Calculated properties

| Compound | Symmetry | Functional | Result |
|---|---|---|---|
| Ba2Sb2S5 | P21/c | PBEsol | cell volume V 492.3 Å³; number of formula units Z 2 |
| double perovskite strontium aluminum niobate | - | vdW-DF2 | cell volume V (40 atoms) 508.2 Å³ |
| TiV3Al2C2 | P3m1 | r2SCAN | cell volume V 98.08 Å³; number of atoms in the cell 8; volume per atom 12.26 Å³ |
| Na2In2O3Se | Imm2 | PBE | cell volume V (16 atoms) 273.8 Å³; volume per atom 17.11 Å³ |
| Sc5Hf5Ge6 | Amm2 | r2SCAN | cell volume V (32 atoms) 614.1 Å³; volume per atom 19.19 Å³ |
| NiAs-type ZrTe | P63/mmc | r2SCAN+SOC | cell volume V (Z = 2) 96.49 Å³ |
| ZnTl2Cl2 | I4/mmm | PET-MAD-S 1.6 (machine-learned potential) | cell volume V (Z = 2) 369.6 Å³ |
| NiAuAg6In4 | Cm | PET-OMAD-S (machine-learned potential) | cell volume V 422.7 Å³; number of formula units Z 2 |
| Ti2MnPt2CuSn2 | P-4m2 | MACE-MPA-0 (machine-learned potential) | cell volume V (8 atoms) 128.9 Å³ |
| CaYSeS | R3m | PBEsol | cell volume V (hexagonal axes) 269.3 Å³; number of formula units Z 3 |
| Ni12Ga7GeAs4 | P-6m2 | r2SCAN | cell volume V (24 atoms) 334.8 Å³ |
| BiSbAs2 | Pm | MACE-MPA-0 (machine-learned potential) | cell volume V (Z = 1) 113.5 Å³; volume per atom 28.36 Å³ |
| ordered Rb0.5Na2.5As | Immm | MACE-MPA-0 (machine-learned potential) | cell volume V (16 atoms) 518.4 Å³ |
| Na3Sn | Fm-3m | r2SCAN | cell volume V (16 atoms) 441.8 Å³ |
| Zr3TiFe2As3 | Amm2 | PET-OMat-S (machine-learned potential) | cell volume V 297.0 Å³; number of atoms in the cell 18 |
| CuRhF4 | Cmmm | r2SCAN+D3(BJ) | cell volume V 143.6 Å³; number of atoms in the cell 12 |
| Cd4Te3Se | P-43m | PET-OMAD-S (machine-learned potential) | cell volume V 261.4 Å³; number of formula units Z 1 |
| In6P4SbAs | C2 | PBE | cell volume V (24 atoms) 683.6 Å³ |
| CdIn2TeSSe2 | P1 | PET-OMAD-S (machine-learned potential) | cell volume V 203.9 Å³; number of formula units Z 1; volume per atom 29.12 Å³ |
| cubic La2O3 | Ia-3 | PBE | cell volume V (80 atoms) 1482 Å³; volume per atom 18.52 Å³ |
| BaBiMn3AlO7 | P31c | r2SCAN+U | cell volume V 380.1 Å³; number of atoms in the cell 26 |
| WP2 | Cmc21 | PBE | cell volume V 178.9 Å³; number of atoms in the cell 12 |
| RbAg2TlSe2 | P-3m1 | r2SCAN | cell volume V (Z = 1) 167.4 Å³ |
| orpiment (arsenic trisulfide) | P21/c | r2SCAN+rVV10 | cell volume V (Z = 4) 472.4 Å³ |
| NaAgHgTe2 | P-4m2 | AM05 | cell volume V (5 atoms) 147.0 Å³ |
| SnPbSi2Ge4 | Cm | PET-OMAD-S (machine-learned potential) | cell volume V 403.0 Å³; number of atoms in the cell 16 |
| LuAgPF | R3m | PET-MAD-S 1.6 (machine-learned potential) | cell volume V (hexagonal axes, Z = 3) 198.2 Å³ |
| Nb2CoCu | P4/mmm | PBEsol | cell volume V (Z = 1) 57.42 Å³; volume per atom 14.36 Å³ |
| TaCl3 | C2/m | r2SCAN | cell volume V (16 atoms) 397.3 Å³ |
| Au2Zn2Sn | I4/mmm | r2SCAN | cell volume V 187.3 Å³; number of atoms in the cell 10 |
| Ca4TeSeF4 | Cmmm | r2SCAN | cell volume V 370.8 Å³; number of atoms in the cell 20 |
| Cs4TiSnI12 | R-3m | PBE | cell volume V (hexagonal axes, Z = 3) 2555 Å³ |